First-principles data

Formula, Symmetry, Case, Method, Isochoric heat capacity per unit volume [MJ/(m³ K)]
Ba2RuH6, Fm-3m, at 300 K, r²SCAN, 1.46
Ca2VO3(AsO4), "Cm, monoclinic", at a temperature of 300 K, r²SCAN, 2.11